Formula  Symmetry  Theory  Remark  Energy relative to the composition-weighted average of W3S2 and W3Se2 in their I4/mmm forms [meV/atom]
W6Se3S  Amm2, orthorhombic  optB88-vdW  doubtful: it includes the strain energy of another functional's geometry  32.23